SbTiO3 (R3m, rhombohedral) / DFT-r2SCAN (remark: another spin order may be lower) / net moment per formula unit: 1.0 μB
MnCdTe2 (P-4m2) / MS-PBEl (remark: other calculations of this phase find no net moment) / net moment per formula unit: 5.0 μB
Nb2Co (P-3m1) / LDA (VWN) (remark: another spin order may be lower) / net moment per formula unit: 0.95 μB
CuNbVO6 (P1) / vdW-DF-C09 (remark: another spin order may be lower) / net moment per formula unit: 1.00 μB
CoPdHg8 (Pm-3m) / DFT-r2SCAN / net moment per formula unit: 0.00 μB
ZrVAs (I4/mmm) / DFT-r2SCAN / net moment per formula unit: 0.00 μB
MgNiCr4O8 (F-43m, cubic) / DFT-HSE06 (remark: another spin order may be lower) / net moment per formula unit: 14.0 μB
FrFeF3 (C2221, orthorhombic) / r2SCAN+U / net moment per formula unit: 0.00 μB
Tl2CoGe2O6 (C2221, orthorhombic) / PBE+U (remark: another spin order may be lower) / net moment per formula unit: 3.00 μB
strontianite (strontium carbonate) (Pnma, orthorhombic) / DFT-r2SCAN / net moment per formula unit: 0.00 μB
Rb2AgRuF6 (Fm-3m, cubic) / DFT-PBEsol (remark: another spin order may be lower) / net moment per formula unit: 1.0 μB
Mn4NO (I41md, tetragonal) / PBEsol+SOC (remark: not the ground state) / net moment per formula unit: 8.26 μB
OsTe3 (Pnnm) / r2SCAN+rVV10 / net moment per formula unit: 0.00 μB
MoRe2B (Cmcm, orthorhombic) / DFT-PBEsol / net moment per formula unit: 0.00 μB
Ru6Cd5P (Immm, orthorhombic) / DFT-HSE06 (remark: another spin order may be lower) / net moment per formula unit: 6.71 μB
β-MnO2 (P42/mnm) / DFT-PBEsol (remark: not the ground state) / net moment per formula unit: 2.98 μB